Simulation summary

Within r2SCAN, the (001) surface of orthorhombic CaTiO3 in Pnma (ending in 2 O over O) is found to have a surface formation energy of 1.17 J m⁻². L21 Ru₂TaGa (111) was studied in r2SCAN+rVV10, where its surface formation energy equals 3.55 J m⁻². LuNiSi₂ (001) in #63 (no spin) was studied in r2SCAN, where its surface formation energy equals 1.52 J m⁻². β-K2SO4-type Rb₂CoCl₄ (001) (terminated by Rb over 2 Cl, pattern: 1 of 2 that end so) was studied in r2SCAN+U+rVV10, where its surface formation energy equals 0.18 J m⁻². Ge₃F₈ (011) in #14 (terminated by Ge over F) was studied in r2SCAN+rVV10, where its surface formation energy equals 0.39 J m⁻². ZrVSi (001) in #129 (terminated by Zr over Si) was studied in r2SCAN, where its surface formation energy equals 2.09 J m⁻². Within r2SCAN, the (11-20) surface of GdPt2Sn in P63/mmc is found to have a surface formation energy of 1.29 J m⁻². Within r2SCAN, Ta₃Nb₁₃ (101) in #38 is found to have a surface formation energy of 2.61 J m⁻². The (114) surface of eta-Mn3N2 in I4/mmm was studied in r2SCAN, where its surface formation energy equals 1.66 J m⁻². Within r2SCAN+rVV10, cubic BAs (331) in #216 (remark: may be polar) is found to have a surface formation energy of 2.11 J m⁻². YbMo₆Se₈ (112̄0) in #148 (terminated by half a plane of Se over half a plane of Se and Mo) was studied in r2SCAN, where its surface formation energy equals 0.43 J m⁻². Dy₂Mg₂NiCuBi₄ (011̄5) in #160 (no spin) was studied in r2SCAN+rVV10, where its surface formation energy equals 0.94 J m⁻².